DFT results

Crystal, Symmetry, Method, Result
NiGe2, Pnnm, HSE, unit cell volume (Z = 2) 91.22 Å³
triclinic silver zinc fluoride AgZnF5, P-1, r²SCAN, unit cell volume 210.3 Å³; number of formula units Z 2
tetragonal TiIn intermetallic, P4/mmm, GGA-PBE, unit cell volume 38.54 Å³; number of formula units Z 1
Al4N2PAs, R3m, MACE-MPA-0 (machine-learned potential), "unit cell volume (hexagonal axes, Z = 3) 373.4 Å³"